crystal; symmetry; method; result
VGe2I6; C2/m; LDA; "cell volume 583.9 Å³; number of formula units Z 2"
stishovite (silica); -; rigid-ion Morse (force field); "cell volume 50.12 Å³; number of formula units Z 2"
Nb5Ir; Cmmm; r2SCAN; "cell volume 206.3 Å³; number of atoms in the cell 12"
La5Ru2; C2/c; r2SCAN; "cell volume 843.9 Å³; number of atoms in the cell 28"
YHBrI; P6_3mc; vdW-DF3-opt1; "cell volume (Z = 2) 189.4 Å³; volume per atom 23.67 Å³"
Pr2AuSb4; P-4m2; PBEsol; "cell volume 191.5 Å³; number of formula units Z 1"
Ce2NiPuS5; Cmc21; r2SCAN; cell volume (36 atoms) 775.4 Å³
TiCu2Si; P4/mmm; r2SCAN+rVV10; "cell volume 51.69 Å³; number of atoms in the cell 4; volume per atom 12.92 Å³"
InGa2N3; Cm; PW91; "cell volume (24 atoms) 318.5 Å³; volume per atom 13.27 Å³"
Ta2NbN3; P-6m2; PBEsol; "cell volume 63.84 Å³; number of formula units Z 1"
CsAuI2Cl; I4/mmm; r2SCAN; "cell volume 777.0 Å³; number of formula units Z 4"
ZrTiN2O; Cc; SevenNet-l3i5 (machine-learned potential); cell volume (20 atoms) 237.9 Å³
chalcopyrite silver gallium sulfide; -; PBEsol; cell volume (Z = 4) 334.8 Å³
AlGa7P2As6; Cm; GFN1-xTB (tight binding); "cell volume 746.4 Å³; number of atoms in the cell 32"
Bi3SbTe6; P21/m; MACE-MPA-0 (machine-learned potential); "cell volume (Z = 2) 744.9 Å³; volume per atom 37.25 Å³"
BN (boron nitride); P6_3/mmc; PBEsol; cell volume (Z = 2) 21.39 Å³
wurtz-kesterite Li2ZnSnSe4; -; r2SCAN; cell volume (16 atoms) 398.2 Å³
La2CuTe4; P2_1/m; r2SCAN+rVV10; "cell volume (14 atoms) 426.7 Å³; volume per atom 30.48 Å³"
TaWN2; P3m1; LDA; cell volume (Z = 1) 48.16 Å³
ordered In0.5Ga0.5P; P-4m2; PBEsol; "cell volume (8 atoms) 181.2 Å³; volume per atom 22.65 Å³"
TaRhB; Pnma; r2SCAN; "cell volume 146.5 Å³; number of formula units Z 4; volume per atom 12.21 Å³"
PbRu2HfO6; P4/mmm; MACE-MPA-0 (machine-learned potential); "cell volume (10 atoms) 121.5 Å³; volume per atom 12.15 Å³"
YSc2In2N5; Cmcm; r2SCAN; "cell volume 506.1 Å³; number of atoms in the cell 40"
NaHgIn; P-6m2; r2SCAN; cell volume (3 atoms) 74.55 Å³
BaPd8P2; C2/m; PBEsol; "cell volume 356.6 Å³; number of formula units Z 2"
Y2Au2Te; Amm2; PBEsol; "cell volume (Z = 2) 257.2 Å³; volume per atom 25.72 Å³"
CrSiTeO7; P-1; r2SCAN+rVV10; cell volume (80 atoms) 889.6 Å³
MgPt2Al; Fm-3m; r2SCAN; "cell volume 237.1 Å³; number of formula units Z 4; volume per atom 14.82 Å³"
Ir7Ga; Fm-3m; rev-vdW-DF2; cell volume (32 atoms) 457.0 Å³
Ta2CoNiSi2; R-3m; r2SCAN; "cell volume (hexagonal axes, Z = 3) 274.0 Å³; volume per atom 15.22 Å³"
Sc3AuGa2; P4/mmm; PET-OMat-S (machine-learned potential); "cell volume 115.6 Å³; number of formula units Z 1; volume per atom 19.26 Å³"
KInRuH6; P312; PBEsol; "cell volume 115.3 Å³; number of formula units Z 1"